Compound; Symmetry; Case; Functional; Remark; Result; observed
tetragonal KZnPS4; I-4; -; r2SCAN+rVV10; -; net moment 0.0 μB/atom; -
tetragonal ZrRuSi3; I4mm; -; r²SCAN; -; net moment 0.0 μB/atom; -
orthorhombic FeAs2P2; C222_1; -; GGA-PBE; -; volume 16 Å³/atom; -
2H-MoTe2; P63/mmc; -; rev-vdW-DF2; -; hole mass (harmonic mean over directions) 1.499 m_e; -
orthorhombic BiSbO2I2; Pmma; -; r2SCAN+D4; -; "density 7.04 g/cm³; energy above competing phases 39 meV/atom"; -
Tl6SnI10; P-31c; -; r2SCAN+rVV10; -; energy of formation -0.6 eV/atom; -
orthorhombic Ti2TaNb; Cmmm; -; r²SCAN; -; "density 8.65 g/cm³; energy above competing phases 59 meV/atom; cohesive energy 5.88 eV/atom; states at Fermi level 1.30 per eV per atom"; -
2H-LiNbS2; P63/mmc; -1.5% uniaxial strain along [0001]; GGA-PBEsol; without LO-TO splitting; top optical phonon 481 cm-1; -
orthorhombic TaNbB4; Cmcm; -; r²SCAN; -; "density 9.57 g/cm³; energy above competing phases 31 meV/atom; cohesive energy 7.25 eV/atom; states at Fermi level 0.34 per eV per atom"; -
SrCa5P4; C2; -; LAK; -; volume 30 Å³/atom; -
rhombohedral Zr2CS; R-3m; -; r²SCAN; -; "density 6.07 g/cm³; energy above competing phases 40 meV/atom; cohesive energy 7.00 eV/atom; states at Fermi level 0.19 per eV per atom"; Zr2CS (P63/mmc): density 6.2 g/cm³ (theoretical density from lattice parameters)
tetragonal MoGaGe; I4mm; -; r²SCAN; -; net moment 0.0 μB/atom; -
monoclinic BiSb2Se2; C2/m; -; r2SCAN+D4; -; net moment 0.0 μB/atom; -
rock-salt YS; Fm-3m; -; GGA-PBEsol; -; "lattice constant a 5.459 Å; density 4.940 g/cm³; mean distance to the nearest neighbour 2.729 Å"; a = 5.466 Å (NaCl type), density 4.92 g/cm³ (cubic)
Ta2VO4; Pnnm; -; r²SCAN; -; "largest atomic moment 2.16 μB; magnetisation 0.00 T; lead of parallel spins over the best other order -169 meV per magnetic atom"; -
monoclinic Si(TeO3)2; P2_1/c; -; GGA-PBE; -; "density 5.05 g/cm³; energy above competing phases 117 meV/atom; cohesive energy 4.60 eV/atom"; -